{"compound": "BaAs2", "space_group": "#7", "method": "r2SCAN + SOC", "remark": "The undoped crystal's own electrons and holes change the coefficient by 10 μV/K or more up to 10¹⁹ per cm³ at 600 K and up to 10²⁰ at 900 K, and the second set's often at heavier doping and lower temperature too. Those values, of which some even have their sign reversed, hang on the gap, and on giving electrons and holes the same relaxation time. r2SCAN usually makes a gap too narrow. HSE06 gives these bands a gap of 0.82 eV", "undoped Seebeck coefficient with scattering by density of states (300 K) [μV/K]": -860, "undoped Seebeck coefficient with scattering by density of states (600 K) [μV/K]": -437, "undoped Seebeck coefficient with scattering by density of states (900 K) [μV/K]": -287}
{"compound": "ordered Mg2Sn0.5Ge0.5", "space_group": "#166", "method": "r2SCAN + SOC", "remark": "The undoped crystal's own electrons and holes change the coefficient by 10 μV/K or more up to 10¹⁹ per cm³ at 300 K, up to 10¹⁹ at 600 K and up to 10²⁰ at 900 K, and the second set's often at heavier doping and lower temperature too. Those values, of which some even have their sign reversed, hang on the gap, and on giving electrons and holes the same relaxation time. r2SCAN usually makes a gap too narrow. HSE06 gives these bands a gap of 0.13 eV", "undoped Seebeck coefficient with scattering by density of states (300 K) [μV/K]": 57, "undoped Seebeck coefficient with scattering by density of states (600 K) [μV/K]": 4, "undoped Seebeck coefficient with scattering by density of states (900 K) [μV/K]": -16}
{"compound": "Ti2HfN4", "space_group": "#63", "method": "HSE06 + SOC", "undoped Seebeck coefficient with scattering by density of states (300 K) [μV/K]": -40, "undoped Seebeck coefficient with scattering by density of states (600 K) [μV/K]": -54, "undoped Seebeck coefficient with scattering by density of states (900 K) [μV/K]": -56}
{"compound": "InMgY", "space_group": "#189", "method": "r2SCAN + SOC", "remark": "The undoped crystal's own electrons and holes change the coefficient by 10 μV/K or more up to 10²⁰ per cm³ at 300 K, up to 10²¹ at 600 K and up to 10²¹ at 900 K, and the second set's often at heavier doping and lower temperature too. Those values, of which some even have their sign reversed, hang on the overlap, and on giving electrons and holes the same relaxation time. r2SCAN can close a real gap. HSE06 gives these bands no gap", "undoped Seebeck coefficient with scattering by density of states (300 K) [μV/K]": 11, "undoped Seebeck coefficient with scattering by density of states (600 K) [μV/K]": 16, "undoped Seebeck coefficient with scattering by density of states (900 K) [μV/K]": 15}
{"compound": "β-InSe", "space_group": "P63/mmc", "method": "r2SCAN + SOC", "remark": "The undoped crystal's own electrons and holes change the coefficient by 10 μV/K or more up to 10¹⁸ per cm³ at 900 K, and the second set's often at heavier doping and lower temperature too. Those values hang on the gap, and on giving electrons and holes the same relaxation time. r2SCAN usually makes a gap too narrow. HSE06 gives these bands a gap of 1.18 eV", "undoped Seebeck coefficient with scattering by density of states (600 K) [μV/K]": -712, "undoped Seebeck coefficient with scattering by density of states (900 K) [μV/K]": -484}
{"compound": "Al8C3N4", "space_group": "#166", "method": "HSE06 + SOC", "undoped Seebeck coefficient with scattering by density of states (300 K) [μV/K]": -8, "undoped Seebeck coefficient with scattering by density of states (600 K) [μV/K]": -46, "undoped Seebeck coefficient with scattering by density of states (900 K) [μV/K]": -67}
{"compound": "SrAg6F8", "space_group": "R-3", "method": "r2SCAN + SOC", "remark": "The undoped crystal's own electrons and holes change the coefficient by 10 μV/K or more up to 10¹⁸ per cm³ at 600 K and up to 10¹⁹ at 900 K, and the second set's often at heavier doping and lower temperature too. Those values, of which some even have their sign reversed, hang on the gap, and on giving electrons and holes the same relaxation time. r2SCAN usually makes a gap too narrow. HSE06 gives these bands a gap of 2.39 eV; The holes are so heavy that they may hop rather than move in bands, which the calculation assumes", "undoped Seebeck coefficient with scattering by density of states (900 K) [μV/K]": -581}
{"compound": "Ir2TaScSb2", "space_group": "#31", "method": "HSE06 + SOC", "undoped Seebeck coefficient with scattering by density of states (600 K) [μV/K]": -268, "undoped Seebeck coefficient with scattering by density of states (900 K) [μV/K]": -159}
{"compound": "MoSb2O6", "space_group": "#2", "method": "r2SCAN + SOC", "undoped Seebeck coefficient with scattering by density of states (900 K) [μV/K]": -721}
{"compound": "Ag3AsS4", "space_group": "#31", "method": "HSE06 + SOC", "undoped Seebeck coefficient with scattering by density of states (900 K) [μV/K]": -857}
{"compound": "AlYbLiF6", "space_group": "#163", "method": "r2SCAN + SOC", "remark": "The undoped crystal's own electrons and holes change the coefficient by 10 μV/K or more up to 10²¹ per cm³ at 300 K, up to 10²¹ at 600 K and up to 10²¹ at 900 K, and the second set's often at heavier doping and lower temperature too. Those values, of which some even have their sign reversed, hang on the overlap, and on giving electrons and holes the same relaxation time. r2SCAN can close a real gap; The holes are so heavy that they may hop rather than move in bands, which the calculation assumes", "undoped Seebeck coefficient with scattering by density of states (300 K) [μV/K]": -29, "undoped Seebeck coefficient with scattering by density of states (600 K) [μV/K]": -35, "undoped Seebeck coefficient with scattering by density of states (900 K) [μV/K]": -38}